Computed values

r2SCAN meta-GGA run on CaScIn2 in P4/mmm finished: modulus of elasticity in shear = 37.2 GPa, modulus of elasticity in tension = 90.6 GPa, Poisson's ratio = 0.22, calculated density = 5.28 g/cm3, incompressibility K = 53.0 GPa, universal elastic anisotropy (A_U) = 0.46
r2SCAN+rVV10 run on Ba3SbAs in P21/c finished: modulus of elasticity in shear = 13.3 GPa, modulus of elasticity in tension = 34.4 GPa, Poisson's ratio = 0.29, calculated density = 4.96 g/cm3, incompressibility K = 25.9 GPa, universal elastic anisotropy (A_U) = 1.4
r2SCAN meta-GGA run on LiPd2Be15 in R-3m finished: modulus of elasticity in shear = 117 GPa, modulus of elasticity in tension = 268 GPa
r2SCAN+U+rVV10 run on ZrVI6 in P-31m finished: modulus of elasticity in shear = 8.2 GPa, modulus of elasticity in tension = 20.3 GPa, Poisson's ratio = 0.24, calculated density = 4.97 g/cm3, incompressibility K = 12.3 GPa, universal elastic anisotropy (A_U) = 1.5
r2SCAN meta-GGA run on Nd3Ag4Sn4 in Immm finished: modulus of elasticity in shear = 43.0 GPa, modulus of elasticity in tension = 109 GPa, Poisson's ratio = 0.27, calculated density = 8.31 g/cm3, incompressibility K = 77.5 GPa, universal elastic anisotropy (A_U) = 0.18
r2SCAN meta-GGA run on Ni2RhP in Cmcm finished: modulus of elasticity in shear = 75.7 GPa, modulus of elasticity in tension = 205 GPa, Poisson's ratio = 0.35, calculated density = 9.06 g/cm3, incompressibility K = 234 GPa, universal elastic anisotropy (A_U) = 0.36
r2SCAN+rVV10 run on SrIn2P2 in P21/m finished: modulus of elasticity in shear = 31.5 GPa, modulus of elasticity in tension = 77.8 GPa, Poisson's ratio = 0.24, calculated density = 4.89 g/cm3, incompressibility K = 47.5 GPa, universal elastic anisotropy (A_U) = 0.69
r2SCAN meta-GGA run on thortveitite-type Cd2As2O7 in C2/m finished: modulus of elasticity in shear = 36 GPa, modulus of elasticity in tension = 96 GPa